DFT results

[r2SCAN] V5Mn4Pd (space group P4/mmm): magnetic moment = 1.12 μB per formula unit
[r2SCAN+rVV10] Si(NH3)H4 (space group Cm): total spin moment = 0.00 μB/formula unit
[r2SCAN+rVV10] LiLaSb2 (space group P4/nmm): magnetic moment per formula unit = 0.00 μB
[r2SCAN] Y2ZnS4 thiospinel: magnetic moment = 0.00 μB per formula unit